Simulation summary

α-Sm2S3 by HSE06 (remark: 4f levels left out) => calculated electronic band gap 1.5 eV; vs measured: band gap = 1.71 eV (orthorhombic)
Nb4Ni2N (space group Fd-3m) by r2SCAN => superconducting Tc for a Coulomb pseudopotential of 0.10 0.31 K, superconducting Tc for a Coulomb pseudopotential of 0.16 0.00 K
BaZnF4 (space group Cmc21) by HSEsol => calculated electronic band gap 7.0 eV
ScTi3Co2 (space group Pmc21) by r2SCAN => cell volume per atom 16 Å^3/atom